Computed values

Compound; Symmetry; System; Method; Remark; Result
orthorhombic Pb2RaS3; Immm; -; r²SCAN shifted to the HSE06 gap + spin-orbit coupling; -; "index of refraction for a-polarized light (589 nm) 3.71; nb(589 nm) 4.12; real part of the refractive index for E ∥ c at 589 nm 3.61"
monoclinic AgGeTe3; Cc; -; r²SCAN+rVV10; -; "minimum germanium–tellurium bond distance d_min 2.57 Å; minimum silver–tellurium bond distance d_min 2.76 Å"
Pb (111)–N-terminated Ta2N (11−21) (ε-Fe2N structure) interface; -; -; r²SCAN+rVV10; -; "ideal work of separation 0.940 J/m^2; interfacial work of adhesion (bounded above by 2γ of the metal) 0.931 J/m^2; contact angle 0 °; equilibrium interfacial distance d0 2.08 Å"
tetragonal AuPtMg2Ba; I4mm; (100) face, slab thickness = 6.6 Å; HSE06; doubtful; work function φ 3.3 eV
AuGaS2; Cc; at 300 K; r²SCAN; -; "frequency at which the normalised accumulated lattice thermal conductivity for 100 nm crystallites reaches 50% 36 cm⁻¹; frequency at which the normalised accumulated lattice thermal conductivity for 100 nm crystallites reaches 90% 121 cm⁻¹"
Ba2GaSi; P21/m; -; r²SCAN; -; total magnetic moment per atom 0.2 μB per atom
orthorhombic InCuSb2Se5; Cmc2_1; -; r²SCAN + spin-orbit coupling; -; "valence-band spin splitting Δv 0.00 meV; conduction-band spin splitting 0.00 meV; conduction band spin splitting parameter αc 0.19 eV Å"
Ba3UN4; Fmm2; -; r²SCAN shifted to the HSE06 gap; -; "index of refraction for a-polarized light (589 nm) 2.79; nb(589 nm) 2.86; real part of the refractive index for E ∥ c at 589 nm 2.73"